Calculated properties

1. orthorhombic ZnGeAsP (I212121, no. 24): r²SCAN+rVV10 cell volume per atom 21 Å³ per atom
2. tetragonal Pd5SnTe2 (I4/mmm, no. 139): r²SCAN+rVV10 cell volume per atom 20 Å³ per atom
3. orthorhombic Cu3AgO4 (Fmmm, no. 69): MACE-MPA-0 (machine-learned potential) cell volume per atom 12 Å³ per atom
4. monoclinic CoNiIr (C2/m, no. 12): r2SCAN cell volume per atom 12 Å³ per atom
5. hexagonal RbPbGeO3F (P-6m2, no. 187): SevenNet-l3i5 (machine-learned potential) cell volume per atom 21 Å³ per atom
6. orthorhombic CrAs2 (Pnn2, no. 34): PBEsol cell volume per atom 17 Å³ per atom
7. tetragonal Cu2Al3 (I4/mmm, no. 139): r2SCAN cell volume per atom 14 Å³ per atom
8. InGaS2 (I4/mcm): HISS cell volume per atom 23 Å³ per atom
9. TlLaIn2Cl6 (R3): r²SCAN+rVV10 cell volume per atom 31 Å³ per atom
10. orthorhombic InAl5PAs5 (Pmm2, no. 25), P = 8 GPa: N12 cell volume per atom 21 Å³ per atom
11. hexagonal Y3CuAl5 (P-62m, no. 189): PET-MAD-S 1.6 (machine-learned potential) cell volume per atom 20 Å³ per atom
12. Sr2CaAl (P4mm): r2SCAN cell volume per atom 40 Å³ per atom